Ga9Mn2La3 (Immm, #71) | r²SCAN | La 5d partial density of states at the Fermi level per eV per La atom 0.41 | La 4f partial density of states at the Fermi level per eV per La atom 0.064 | Mn 3d partial density of states at the Fermi level per eV per Mn atom 0.38 | Ga 4s partial density of states at the Fermi level per eV per Ga atom 0.036 | Ga 4p partial density of states at the Fermi level per eV per Ga atom 0.14
Pd3Zr5 (Pmmm, #47) | r²SCAN | Zr 4d partial density of states at the Fermi level per eV per Zr atom 0.89 | Pd 4d partial density of states at the Fermi level per eV per Pd atom 0.28
Ga2InRhSc3Ge2 (Amm2, #38) | r²SCAN | Ge 4s partial density of states at the Fermi level per eV per Ge atom 0.014 | Ge 4p partial density of states at the Fermi level per eV per Ge atom 0.063
Ca3Ag2Zn (Cmmm) | r²SCAN | Ca 3d partial density of states at the Fermi level per eV per Ca atom 0.76 | Ag 4d partial density of states at the Fermi level per eV per Ag atom 0.035 | Zn 3d partial density of states at the Fermi level per eV per Zn atom 0.005
TcMo2Se4 (P-1, #2) | r²SCAN | Mo 4d partial density of states at the Fermi level per eV per Mo atom 0.25 | Tc 4d partial density of states at the Fermi level per eV per Tc atom 0.090 | Se 4p partial density of states at the Fermi level per eV per Se atom 0.098
Au2YLa (Amm2, #38) | r²SCAN | La 5d partial density of states at the Fermi level per eV per La atom 0.85 | La 4f partial density of states at the Fermi level per eV per La atom 0.12 | Y 4d partial density of states at the Fermi level per eV per Y atom 0.81 | Au 5d partial density of states at the Fermi level per eV per Au atom 0.038
Ca2MgSn (P4/mmm) | r²SCAN | Ca 3d partial density of states at the Fermi level per eV per Ca atom 0.25 | Sn 5s partial density of states at the Fermi level per eV per Sn atom 0.008 | Sn 5p partial density of states at the Fermi level per eV per Sn atom 0.45
Rh8YLa3 (R3m, #160) | r²SCAN | La 5d partial density of states at the Fermi level per eV per La atom 0.24 | La 4f partial density of states at the Fermi level per eV per La atom 0.032 | Y 4d partial density of states at the Fermi level per eV per Y atom 0.19 | Rh 4d partial density of states at the Fermi level per eV per Rh atom 0.44
La2Y2CBi2 (I4/mmm, #139) | r2SCAN+rVV10 | La 5d partial density of states at the Fermi level per eV per La atom 1.36 | La 4f partial density of states at the Fermi level per eV per La atom 0.13 | Y 4d partial density of states at the Fermi level per eV per Y atom 0.91 | C 2p partial density of states at the Fermi level per eV per C atom 0.12 | Bi 6s partial density of states at the Fermi level per eV per Bi atom 0.007 | Bi 6p partial density of states at the Fermi level per eV per Bi atom 0.078
In2PdLa (Cmcm, #63) | r²SCAN | La 5d partial density of states at the Fermi level per eV per La atom 1.27 | La 4f partial density of states at the Fermi level per eV per La atom 0.081 | Pd 4d partial density of states at the Fermi level per eV per Pd atom 0.17 | In 5s partial density of states at the Fermi level per eV per In atom 0.081 | In 5p partial density of states at the Fermi level per eV per In atom 0.60
ordered Sn3AsTe1.5Se0.5 (C2/m, #12) | r2SCAN+rVV10 | Sn 5s partial density of states at the Fermi level per eV per Sn atom 0.19 | Sn 5p partial density of states at the Fermi level per eV per Sn atom 0.19 | As 4s partial density of states at the Fermi level per eV per As atom 0.026 | As 4p partial density of states at the Fermi level per eV per As atom 0.55 | Te 5s partial density of states at the Fermi level per eV per Te atom 0.019 | Te 5p partial density of states at the Fermi level per eV per Te atom 0.42
Cd3RbCs4F12 (Im-3m, #229) | r²SCAN | Cd 4d partial density of states at the Fermi level per eV per Cd atom 0.33 | F 2p partial density of states at the Fermi level per eV per F atom 0.30